DFT results

SevenNet-0 (machine-learned potential) run on zirconium ruthenium silicide (ZrRuSi) [Pnma, No. 62] finished: unit cell volume = 196.5 Å³, number of atoms in the cell = 12
r²SCAN run on intermetallic Y5Co2Al2 [Pbam, No. 55] finished: unit cell volume = 414.0 Å³, number of formula units Z = 2
r²SCAN run on molybdenum iron silicide (Mo2Fe3Si) [P6_3/mmc, No. 194] finished: unit cell volume (12 atoms) = 152.5 Å³
r2SCAN+rVV10 run on MgYAu2Ga2 [P-3m1] finished: unit cell volume = 114.2 Å³, number of formula units Z = 1, volume per atom = 19.03 Å³
r²SCAN run on TlSrHfTaO6 [F-43m, No. 216] finished: unit cell volume (Z = 4) = 544.8 Å³, volume per atom = 13.62 Å³
r2SCAN+rVV10 run on ruthenium nickel silicide (RuNi3Si4) [Pm, No. 6] finished: unit cell volume = 97.87 Å³, number of formula units Z = 1, volume per atom = 12.23 Å³
HSE run on gallium aluminum nitride (Ga5Al3N8) [R3m, No. 160] finished: unit cell volume (hexagonal axes) = 528.4 Å³, number of formula units Z = 3
EAM (force field) run on Ti3MoCo2 [Fmm2] (remark: doubtful: it relaxed to a cell whose proportions differ from the given one's by over 8%) finished: unit cell volume = 364.5 Å³, number of atoms in the cell = 24
r²SCAN run on sodium chromium hafnium sulfide (Na2CrHfS4) [P2/m, No. 10] finished: unit cell volume (8 atoms) = 157.3 Å³
r2SCAN+rVV10 run on BaCaCl8 [P-1] finished: unit cell volume = 284.9 Å³, number of atoms in the cell = 10
r²SCAN run on Cd2SSe [P-6m2, No. 187] finished: unit cell volume = 87.97 Å³, number of formula units Z = 1
SevenNet-l3i5 (machine-learned potential) run on intermetallic Rh2Cu3Al3 [P-6m2, No. 187] finished: unit cell volume (Z = 1) = 118.4 Å³, volume per atom = 14.80 Å³
rSCAN run on intermetallic W2Mo [I4/mmm, No. 139] finished: unit cell volume (Z = 2) = 94.07 Å³
r²SCAN run on WMo2Cr [Imm2] finished: unit cell volume (8 atoms) = 117.5 Å³, volume per atom = 14.69 Å³
SevenNet-l3i5 (machine-learned potential) run on intermetallic AgIn [Pm, No. 6] finished: unit cell volume = 215.7 Å³, number of formula units Z = 5
r2SCAN+D4 run on YSiCl5 [C2/m, No. 12] finished: unit cell volume (28 atoms) = 857.1 Å³, volume per atom = 30.61 Å³